- Li5CoNi2Si4 [P-3m1]: DFT (r2SCAN) volume 11.4 Å³/atom
- Li3Cu2P2 [R-3m]: r2SCAN, for the best-conducting or the mean polarisation energy of the lowest plasmon for the best-conducting or the mean polarisation 1.81 eV
- MoZn9 [R-3m]: DFT (r2SCAN) volume 14.1 Å³/atom
- LiBaPt2Al2(0001) [P-3m1], another cut: r2SCAN+rVV10 surface energy 1.10 J/m2
- LaPtIn [P-62m]: DFT (r2SCAN) magnetic moment 0.00 μB/atom
- Sc2O3 [P-3m1]: DFT-PBE density 4.084 g/cm³, mean distance to the nearest neighbour 2.111 Å, lattice constant a 3.381 Å, lattice constant c 5.664 Å, mean distance from Sc to its 7 nearest neighbours 2.228 Å [measured: Sc2O3 (Ia-3): density 3.864 g/cm³ (powder, given as specific gravity)]
- TlBO3 [R-3c]: hybrid DFT (HSE06) calculated least direct gap 2.86 eV, density 7.65 g/cm³, energy above competing phases -16 meV/atom
- Na3Zn2SbO6 [C2/m]: DFT (r2SCAN) volume 11.1 Å³/atom